r²SCAN predicts that a random alloy of BP0.246As0.754 (F-43m) has a mixing energy of 8.4 meV/atom, a ΔH_mix/[x(1 − x)] of 0.091 eV per shared site, a ρ of 4.73 g cm⁻³ and a relative volume of mixing ΔV_mix/V_Vegard of -0.1 %.
r²SCAN+U gives SrVO₃ (P2₁/m) (at T = 300 K) a cutoff frequency for 50% of the phonon heat transport in 100 nm grains of 79 1/cm and a cutoff frequency for 90% of the phonon heat transport in 100 nm grains of 369 1/cm.
r²SCAN+rVV10 predicts that Mg (0001) in contact with LaScO₃ (001) (orthorhombic perovskite type) (remark: this method failed a lab check: a work of adhesion's change between two substrates) has an interface separation energy of 1.01 J m-2, a work of adhesion (limited to the metal's work of cohesion) of 1.01 J m-2 and a Young–Dupré contact angle of 59 degrees.
r²SCAN+rVV10 gives CsCu₂I₂Br (P2₁/m) an E_above_hull of 34 meV/atom, an atomization energy per atom of 3.02 eV/atom, a ρ of 5.12 g cm⁻³ and a formation energy with SOC of -0.771 eV/atom.
r²SCAN gives YFeB2 (Pnma) a principal component of the electric field gradient at the yttrium site of -3.93 ×10²¹ V/m², an Y quadrupolar asymmetry parameter ηQ of 0.88, a principal component of the electric field gradient at the iron site of 3.26 ×10²¹ V/m², a Fe quadrupolar asymmetry parameter ηQ of 0.74, a principal component of the electric field gradient at the boron site of -0.40 ×10²¹ V/m² and a B quadrupolar asymmetry parameter ηQ of 0.38.
r²SCAN gives Cu2AuGa (I-4m2) a Cu 3d partial density of states at the Fermi level per eV per Cu atom of 0.11, an Au 5d partial density of states at the Fermi level per eV per Au atom of 0.090, a Ga 4s partial density of states at the Fermi level per eV per Ga atom of 0.11 and a Ga 4p partial density of states at the Fermi level per eV per Ga atom of 0.44.
r²SCAN predicts that CePuPS (R3m) has an atomization energy per atom of 5.33 eV/atom, a ρ of 7.76 g cm⁻³ and a formation energy with SOC of -1.948 eV/atom.
r²SCAN + SOC predicts that KTlFeBr₅ (C2/c) has a magnetic anisotropy constant K of 0.10 MJ/m³ and a magnetic anisotropy ΔE of 0.17 meV per magnetic atom.
r²SCAN+SOC predicts that Li2AuAs (P63/mmc) has a V/N of 16.8 Å3/atom.
r²SCAN+U gives BaCoF4 (I4/mcm) a mean atomic spin moment of cobalt including its induced spin density of 3 Bohr magnetons.
r²SCAN+rVV10 gives BaAu₂S₂ (I4₁/amd) a heat capacity per unit mass at room temperature of 0.197 J g⁻¹ K⁻¹.
HSE06 gives Co_Mn in CuMn₂S₄ (I4₁/amd) (1 out of 8) a density of electronic states g(E) within roughly 0.4 eV on either side of the Fermi level of 0.201 states/eV per atom, a near-EF spin polarization of 98.64 %, a cell spin magnetic moment of 24 Bohr magnetons and a maximum spin magnetic moment on a single atom of 3.984 Bohr magnetons.
HSE06 gives HfMoSi₂C₄ (P3m1) ((0001) plane strained biaxially by +2%) (remark: doubtful: the average over energy may be far from the value at the Fermi level itself, and can even change the other way) a density of electronic states g(E) within roughly 0.2 eV on either side of the Fermi level of 0.253 states/eV per atom.
r²SCAN shifted to the HSE06 gap + SOC gives Tl₃YBi₂S₆ (C2/m) a refractive index at 589 nm in a direction 21° from the a axis of 4.18, an index of refraction for b-polarized light (589 nm) of 4.22 and a refractive index at 39° from [001] at a wavelength of 589 nm of 4.31.
r²SCAN gives MoBAs (Cmmm) a calculated band gap of 0.00 eV.
r²SCAN+rVV10 predicts that K₂LiTbCl₆ (P2₁/c) has a V/N of 25.8 Å3/atom.